Calculated properties

1. Cu2 H8 Ra3 (No. 166): r2SCAN+SOC spin-orbit-induced spin splitting in the valence band 0.00 meV, k-linear spin-splitting coefficient of the valence band 0.00 eV Å, conduction band spin-splitting energy 0.00 meV, spin-splitting parameter α of the conduction band 0.00 eV Å
2. CsCuBrCl (Cmcm): r2SCAN+SOC spin-orbit-induced spin splitting in the valence band 0.00 meV, k-linear spin-splitting coefficient of the valence band 0.00 eV Å, conduction band spin-splitting energy 0.00 meV, spin-splitting parameter α of the conduction band 0.00 eV Å
3. Ge1 Mg2 N4 Si1 (No. 31): r2SCAN+SOC spin-orbit-induced spin splitting in the valence band 0.00 meV, conduction band spin-splitting energy 0.00 meV
4. bixbyite Lu2O3: r2SCAN+SOC spin-orbit-induced spin splitting in the valence band 0.00 meV, k-linear spin-splitting coefficient of the valence band 0.00 eV Å, conduction band spin-splitting energy 0.00 meV, spin-splitting parameter α of the conduction band 0.00 eV Å
5. As1 Co1 O4 (No. 109): r2SCAN+SOC spin-orbit-induced spin splitting in the valence band 0.00 meV, conduction band spin-splitting energy 0.00 meV
6. C21H12ClN3O (No. 2): r2SCAN+SOC spin-orbit-induced spin splitting in the valence band 0.00 meV, k-linear spin-splitting coefficient of the valence band 0.00 eV Å, conduction band spin-splitting energy 0.00 meV, spin-splitting parameter α of the conduction band 0.00 eV Å
7. Rb2CuP (Cmcm): r2SCAN+SOC spin-orbit-induced spin splitting in the valence band 0.00 meV, k-linear spin-splitting coefficient of the valence band 0.00 eV Å, conduction band spin-splitting energy 0.00 meV, spin-splitting parameter α of the conduction band 0.00 eV Å
8. O5 Sr2 U1 (No. 14): r2SCAN+SOC spin-orbit-induced spin splitting in the valence band 0.00 meV, k-linear spin-splitting coefficient of the valence band 0.00 eV Å, conduction band spin-splitting energy 0.00 meV, spin-splitting parameter α of the conduction band 0.00 eV Å
9. Ca1 F4 Pd1 (No. 119): r2SCAN+SOC spin-orbit-induced spin splitting in the valence band 0.00 meV, conduction band spin-splitting energy 7 meV
10. Ag1 Bi2 Li1 S4 (No. 10): r2SCAN+SOC spin-orbit-induced spin splitting in the valence band 0.00 meV, k-linear spin-splitting coefficient of the valence band 0.00 eV Å, conduction band spin-splitting energy 0.00 meV, spin-splitting parameter α of the conduction band 0.00 eV Å
11. C8H5NO8U (C2/c): r2SCAN+SOC spin-orbit-induced spin splitting in the valence band 0.00 meV, k-linear spin-splitting coefficient of the valence band 0.00 eV Å, conduction band spin-splitting energy 0.00 meV, spin-splitting parameter α of the conduction band 0.00 eV Å
12. Be1 Cl4 In1 Na1 (No. 11): r2SCAN+SOC spin-orbit-induced spin splitting in the valence band 0.00 meV, k-linear spin-splitting coefficient of the valence band 0.00 eV Å, conduction band spin-splitting energy 0.00 meV, spin-splitting parameter α of the conduction band 0.00 eV Å
13. Al2 Br8 In1 Na1 (No. 164): r2SCAN+SOC spin-orbit-induced spin splitting in the valence band 0.00 meV, k-linear spin-splitting coefficient of the valence band 0.00 eV Å, conduction band spin-splitting energy 0.00 meV, spin-splitting parameter α of the conduction band 0.00 eV Å
14. Cd1 F6 Zr1 (No. 225): r2SCAN+SOC spin-orbit-induced spin splitting in the valence band 0.00 meV, k-linear spin-splitting coefficient of the valence band 0.00 eV Å, conduction band spin-splitting energy 0.00 meV, spin-splitting parameter α of the conduction band 0.00 eV Å
15. Co1 O4 Sr1 Y1 (No. 5): r2SCAN+SOC spin-orbit-induced spin splitting in the valence band 4 meV, conduction band spin-splitting energy 0.00 meV, spin-splitting parameter α of the conduction band 0.05 eV Å
16. Bi1 F6 Rb1 Zn1 (No. 163): r2SCAN+SOC spin-orbit-induced spin splitting in the valence band 0.00 meV, k-linear spin-splitting coefficient of the valence band 0.00 eV Å, conduction band spin-splitting energy 0.00 meV, spin-splitting parameter α of the conduction band 0.00 eV Å